DFT results

compound & space group & system & method & result \\
\hline
NbMo2Se2Te4 & P3m1 & -4.5% biaxial strain in the (0001) plane & rVV10 & density of states within about 0.2 eV of the Fermi energy 0.470 states/eV per atom; E(ε) − E(0) 49.69 meV per atom; average in-plane normal stress (+ tensile, − compressive) -7.463 GPa \\
(001) FeB-type HfSi surface & - & 5.2 Å thin film & rev-vdW-DF2 & density of states within about 0.2 eV of the Fermi energy 0.920 states/eV per atom \\
Mg2 Y3 & P4/mmm & external pressure of 6 GPa & DFT (LDA) & density of states within about 0.2 eV of the Fermi energy 1.079 states/eV per atom \\
Ir7 Zr1 & Fm-3m & - & DFT-PBEsol & density of states within about 0.2 eV of the Fermi energy 0.736 states/eV per atom; arithmetic mean of the Voigt and Reuss shear moduli 200.1 GPa; E_VRH 502.3 GPa; c11 544.6 GPa; c12 240.6 GPa; c44 240.5 GPa \\
Rh3 Sb1 Zn2 & P-3m1 & - & LAK & density of states within about 0.2 eV of the Fermi energy 0.492 states/eV per atom \\
Cd1 Cu4 Zr1 & F-43m & - & DFT-HSE06 & density of states within about 0.2 eV of the Fermi energy 0.122 states/eV per atom \\
Co1 Cu5 Pd3 & Imm2 & external pressure of 20 GPa & DFT (LDA) & density of states within about 0.2 eV of the Fermi energy 0.885 states/eV per atom; spin polarization around the Fermi energy -65.39 %; largest single-site spin moment (m_max) 1.560 μB \\
In3 S4 & Cmmm & - & DFT-r2SCAN & density of states within about 0.2 eV of the Fermi energy 0.132 states/eV per atom; arithmetic mean of the Voigt and Reuss shear moduli 35.30 GPa; E_VRH 88.59 GPa; Hill-averaged Poisson ratio 0.255; longitudinal wave speed cL in a polycrystal 4.666 km s⁻¹; polycrystalline shear wave velocity 2.676 km s⁻¹ \\
Au1 Sb1 Sn1 & P3m1 & - & DFT-PBEsol & density of states within about 0.2 eV of the Fermi energy 0.441 states/eV per atom; Fermi-surface average of vF 11.13 10⁵ m/s; arithmetic mean of the Voigt and Reuss shear moduli 18.39 GPa; E_VRH 50.47 GPa; c11 83.26 GPa; c12 48.72 GPa \\
Al2 Pt2 Rh1 Ru1 & P-4m2 & - & DFT (LDA) & density of states within about 0.2 eV of the Fermi energy 1.104 states/eV per atom \\
B1 La1 N1 Ti1 & P4/nmm & - & DFT (LDA) & density of states within about 0.2 eV of the Fermi energy 1.084 states/eV per atom; largest single-site spin moment (m_max) 0.000 μB \\
As1 Ga2 N1 & R3m & under biaxial strain of +1.6% in the (0001) plane, other dimensions fixed & PBEsol+SOC & density of states within about 0.2 eV of the Fermi energy 0.119 states/eV per atom \\
Rh2 Zr1 & P63/mmc & with the lattice vectors of NbRh2 & DFT (LDA) & density of states within about 0.2 eV of the Fermi energy 0.478 states/eV per atom \\
Co1 Hf2 V3 & R-3m & external pressure of 15 GPa & DFT-PBEsol & density of states within about 0.2 eV of the Fermi energy 0.859 states/eV per atom \\
CaPdTe & P-6m2 & on the lattice of SrPdTe & DFT-PBEsol & density of states within about 0.2 eV of the Fermi energy 0.256 states/eV per atom; Fermi-surface average of vF 4.073 10⁵ m/s; free-carrier plasma energy averaged over all directions 2.208 eV; basal-plane Drude plasma energy ħω_p 2.346 eV; ωp ∥ c 1.903 eV; directionally averaged resistivity–mean free path product 47.11 10⁻¹⁶ Ω m² \\
S4 Sc4 Se1 & C2/m & - & WC & density of states within about 0.2 eV of the Fermi energy 0.454 states/eV per atom \\